Crystal  Symmetry  System  Method  Remark  Result
non-crystalline Ta28.57O71.43  -  Cl_i center, site-to-site average  HSE06 hybrid DFT  this method failed its lab check; a learned potential made the glass  (0/1+) donor level above the valence band 2.66 eV; (0/1+) donor level below the conduction band 2.23 eV; (1−/0) acceptor level above the valence band 1.52 eV; (1−/0) acceptor level below the conduction band 3.36 eV; (1−/1+) transition level above the valence band 2.09 eV; (1−/1+) transition level below the conduction band 2.80 eV
Ga2GeO5  Cmcm  Cl_O center, Wyckoff site 8f, x = 0, y = 0.05, z = 0.62  HSE06 hybrid DFT  further charges may be stable  (0/1+) donor level above the valence band 4.53 eV; (0/1+) donor level below the conduction band 0.02 eV
non-crystalline La40O60  -  Sr_La center, site-to-site average  r2SCAN meta-GGA  the same calculation in HSE06 failed its lab check; a learned potential made the glass  (1−/0) acceptor level above the valence band 0.10 eV
ilmenite-type TiSnO3  R-3  Ti_Sn center  r²SCAN+rVV10 with HSE06 band edges  further charges may be stable  (1+/2+) double donor level above the valence band 1.28 eV; (1+/2+) double donor level below the conduction band 0.61 eV